Calculated properties

tetragonal AlAsS$_{4}$ (I$\bar{4}$, #82) was studied in TASK, where its calculated energy gap equals 2.4 eV. Within HSE06, trigonal CeP$_{2}$O$_{6}$F$_{2}$ (P$\bar{3}$m1, #164) is found to have a calculated energy gap of 3.1 eV.